Calculated properties

## Ta2NbRu6Pt3 in C2/m, at 2 GPa
DFT-PBEsol results
near-Fermi-level density of states (DOS, window half-width ≈ 0.4 eV): 0.722 states/eV per atom

## Cu(111) grown on Bi2Te3(0001)
r²SCAN+rVV10 results
remark: this method failed a lab check: work of separation
interface separation energy: 1.08 J/m^2

## ZrFe2B2 in I4/mmm
DFT-r2SCAN results
ε′(633 nm): -2.3
imaginary part of the dielectric function at 633 nm: 20

## Ti3O5 (001) surface in C2/m, top layer O, then Ti
r²SCAN+U results
displacement of surface oxygen atoms away from the middle of the slab: -0.05 Å

## ordered Mg0.25Zn0.75Se in P-43m
DFT-r2SCAN results
calculated density: 4.71 g/cm³
signed distance to the hull of all other phases (positive above): 14 meV/atom

## USbSe in P4/nmm
r²SCAN+rVV10 results
wavelength of the reflectance dip: 530 nm
reflectance at the dip: 29 %

## Li4Ni(AsO4)2 in P21/c
Boltzmann equation in r²SCAN+U results
off-diagonal share of the phonon thermal conductivity at 300 K in an r2SCAN+U BTE calculation: 24.00 %
mean fractional phonon linewidth ⟨Γ/ω⟩ at T = 300 K from r²SCAN+U: 2.5 %

## tetragonal SrC2, -3% biaxial strain in the (001) plane
MACE-MPA-0+D3(BJ) (machine-learned potential) results
strain energy per atom: 18.85 meV/atom
avg. in-plane stress (+ = tension): -5.900 GPa